formula & method & remark & result \\
\hline
MgSSe (81.25% Se)/Hg0.5Zn0.5Se0.6875Te0.3125 heterojunction, pseudomorphic on InP(001) & HSE06+SOC & - & CBO (Hg0.5Zn0.5Se0.6875Te0.3125 − MgS0.1875Se0.8125) -1.41 eV; VBO (MgS0.1875Se0.8125 − Hg0.5Zn0.5Se0.6875Te0.3125) -1.63 eV; calculated band gap of MgS0.1875Se0.8125 3.61 eV; calculated band gap of Hg0.5Zn0.5Se0.6875Te0.3125 0.570 eV \\
Zn0.5625Cd0.4375Se/Zn0.4375Mg0.5625Se on Zn0.625Cd0.375Se(001) & HSE06+SOC & - & CBO (Zn0.4375Mg0.5625Se − Zn0.5625Cd0.4375Se) 0.626 eV; VBO (Zn0.5625Cd0.4375Se − Zn0.4375Mg0.5625Se) 0.484 eV; calculated band gap of Zn0.5625Cd0.4375Se 1.80 eV; calculated band gap of Zn0.4375Mg0.5625Se 2.91 eV \\
AgSbO3/SrZr0.5Ge0.5O3 heterojunction, pseudomorphic on SrTiO3(001) & a dielectric-dependent hybrid+SOC & this method failed a lab check: barrier for electrons & CBO (SrZr0.5Ge0.5O3 − AgSbO3) 4.674 eV \\
Ge/Zn0.1875Cd0.8125S on Ge(110) & HSE06+SOC & this method failed a lab check: barrier for electrons & CBO (Zn0.1875Cd0.8125S − Ge) -0.381 eV \\
LaAl0.5Y0.5O3/K0.5Ag0.5SbO3 heterojunction, pseudomorphic on PbTi0.75Ge0.25O3(001) & a dielectric-dependent hybrid+SOC & this method failed a lab check: barrier for electrons & CBO (K0.5Ag0.5SbO3 − LaAl0.5Y0.5O3) -4.943 eV \\
Hg0.5625Zn0.4375S/ZnSe on ZnSe(001) & HSE06+SOC & - & CBO (ZnSe − Hg0.5625Zn0.4375S) 1.142 eV; VBO (Hg0.5625Zn0.4375S − ZnSe) -0.219 eV; calculated band gap of Hg0.5625Zn0.4375S 1.400 eV; calculated band gap of ZnSe 2.323 eV \\
In0.25Ga0.75As0.0625P0.9375/AlGaAs (75% Al) heterojunction, pseudomorphic on Al0.75Ga0.25As(110) & HSE06+SOC & - & CBO (Al0.75Ga0.25As − In0.25Ga0.75As0.0625P0.9375) 0.096 eV; VBO (In0.25Ga0.75As0.0625P0.9375 − Al0.75Ga0.25As) 0.059 eV; calculated band gap of In0.25Ga0.75As0.0625P0.9375 1.821 eV; calculated band gap of Al0.75Ga0.25As 1.975 eV \\
MgTe/HgMgTe (12.5% Hg) heterojunction, pseudomorphic on CdTe(001) & HSE06+SOC & - & CBO (Hg0.125Mg0.875Te − MgTe) -0.282 eV; VBO (MgTe − Hg0.125Mg0.875Te) -0.197 eV; calculated band gap of MgTe 2.935 eV; calculated band gap of Hg0.125Mg0.875Te 2.456 eV \\
CdMgSe (56.25% Cd)/MgSTe (25% Te) heterojunction, pseudomorphic on MgSe(001) & HSE06+SOC & - & CBO (MgS0.75Te0.25 − Cd0.5625Mg0.4375Se) 0.958 eV; VBO (Cd0.5625Mg0.4375Se − MgS0.75Te0.25) -0.0779 eV; calculated band gap of Cd0.5625Mg0.4375Se 2.20 eV; calculated band gap of MgS0.75Te0.25 3.08 eV \\
Hg0.625Cd0.375S0.5Se0.3125Te0.1875/Cd0.9375Mg0.0625S0.3125Se0.3125Te0.375 heterojunction, pseudomorphic on GaSb(001) & HSE06+SOC & - & CBO (Cd0.9375Mg0.0625S0.3125Se0.3125Te0.375 − Hg0.625Cd0.375S0.5Se0.3125Te0.1875) 0.835 eV; VBO (Hg0.625Cd0.375S0.5Se0.3125Te0.1875 − Cd0.9375Mg0.0625S0.3125Se0.3125Te0.375) 0.058 eV; calculated band gap of Hg0.625Cd0.375S0.5Se0.3125Te0.1875 0.442 eV; calculated band gap of Cd0.9375Mg0.0625S0.3125Se0.3125Te0.375 1.335 eV \\
Al0.25Ga0.75As0.3125P0.6875/InAlP (12.5% In) heterojunction, pseudomorphic on AlAs0.125P0.875(001) & HSE06+SOC & - & CBO (In0.125Al0.875P − Al0.25Ga0.75As0.3125P0.6875) -0.410 eV; VBO (Al0.25Ga0.75As0.3125P0.6875 − In0.125Al0.875P) 0.538 eV; calculated band gap of Al0.25Ga0.75As0.3125P0.6875 2.055 eV; calculated band gap of In0.125Al0.875P 2.184 eV \\
MgSTe (62.5% Te)/CdSe heterojunction, pseudomorphic on GaSb(001) & HSE06+SOC & - & CBO (CdSe − MgS0.375Te0.625) -1.503 eV; VBO (MgS0.375Te0.625 − CdSe) 0.123 eV; calculated band gap of MgS0.375Te0.625 2.769 eV; calculated band gap of CdSe 1.388 eV \\